Within HSE06 hybrid DFT, a pair made of a Ge-on-Si substitution and a Ge-on-Si substitution in β-N$_4$Si$_3$ (remark: Ge_Si–Ge_Si(-4) has rearranged away from the named sites; Ge_Si–Ge_Si(-4) may not be converged; some electrons of Ge_Si–Ge_Si(-4) may be the host's own; shallow levels aren't counted) is found to have a minimum stable defect charge q of -4 e.